Li$_{2}$MnSiO$_{4}$(O$_{2}$) in P2$_{1}$/m | hybrid DFT (HSE06) | net moment: 0.00 μB/formula unit
YPt$_{2}$Ga in P6$_{3}$/mmc | DFT (r2SCAN) | magnetic moment per formula unit: 0.00 μB
MnGa35N36 in Cm | DFT (r2SCAN) (remark: the magnetic order is undecided) | magnetic moment per formula unit: 4.00 μB
SrLaO$_{2}$(O$_{2}$) in Amm2 | r²SCAN+rVV10 | magnetic moment: 0.00 μB/formula unit
ZrSnSe$_{4}$ in P2/m | DFT (r2SCAN) | magnetic moment per formula unit: 0.00 μB
Nd63W in Fm-3m | DFT (r2SCAN) (remark: 4f moments left out; the magnetic order is undecided) | net moment: 0.06 μB/formula unit
Li$_{4}$CoFeO$_{6}$ in P1 | r²SCAN+U | magnetic moment: 0.00 μB per formula unit
Rb2K2Mn2O5 in P21/c | DFT (r2SCAN) (remark: another spin order may be lower) | total magnetic moment per formula unit: 8.00 μB
tricalcium divanadate in P2$_{1}$/c | DFT (PBEsol) | total spin moment per formula unit: 0.00 μB
UMoB$_{2}$ in Pnma | DFT (r2SCAN) | magnetic moment: 0.00 μB per formula unit
Mg3In in I4/mmm | DFT (r2SCAN) | magnetic moment: 0.00 μB/formula unit
La$_{3}$EuO$_{4}$Se$_{2}$ in Pm | DFT (r2SCAN) (remark: the magnetic order is undecided) | magnetic moment: 6.01 μB/formula unit